DFT results

CuSiAsS in Pmn2_1, No. 31 | DFT-HSE06 | mean atomic volume: 19 Å3/atom